Calculated properties

Ba1 O18 V13 (space group P-1) / r2SCAN+U shifted to the HSE06 gap / theoretical E_onset − Eg: 0.07 eV / direct absorption onset at α = 10 μm⁻¹: 1.59 eV / direct-transition absorption coefficient α(589 nm): 41 per μm / ideal solar cell efficiency for a 0.5 μm thick absorber with direct absorption only: 30.5 %
NiAmAtO6 (space group P312) / r2SCAN+U / electric field gradient Vzz at Ni: 0.00 ×10²¹ V/m² / electric field gradient Vzz at At: -3.46 ×10²¹ V/m² / EFG asymmetry (At): 0.00 / electric field gradient Vzz at O: -8.28 ×10²¹ V/m² / EFG asymmetry (O): 0.75 / magnitude of the O quadrupole coupling constant: 5.13 MHz
As1 B1 Pt6 Sr2 (space group I4mm) / r²SCAN / E_form: -0.74 eV/atom
In2CrS4 (space group Imma) / r²SCAN / F_vib(50 K): 35 meV per atom / F_vib(100 K): 32 meV per atom / F_vib(200 K): 15 meV per atom / F_vib(298 K): -13 meV per atom / F_vib(600 K): -140 meV per atom / F_vib(1000 K): -366 meV per atom
MgInGa6 (space group P4/mmm) / r²SCAN / gallium 4p occupation number per atom: 2.0 / Ga 4p-band center vs. EF (occupied states): -4.00 eV
Co1 Cr1 (space group Cm) / r²SCAN / Cr 3d partial density of states at the Fermi level per eV per Cr atom: 0.99 / Co 3d partial density of states at the Fermi level per eV per Co atom: 1.02
Fe3PdAs8 (space group P2/m) / r2SCAN with spin–orbit coupling / orbital magnetic moment of palladium with spins along the b axis: 0.004 μ_B
Au1 Ga1 Mg6 (space group I4/mmm) / r²SCAN / Fermi-level density of states: 0.34 per eV per atom